Al$_2$Sn$_2$Sr$_3$ [Immm, orthorhombic], negative charge carriers (e⁻) by HSE06 with spin–orbit coupling → Seebeck coefficient at 300 K (doping 1e+18 per cm³) -2 μV/K, Seebeck coefficient at 300 K (doping 1e+19 per cm³) -2 μV/K, Seebeck coefficient at 300 K (doping 1e+20 per cm³) -1 μV/K, Seebeck coefficient at 300 K (doping 1e+21 per cm³) 0 μV/K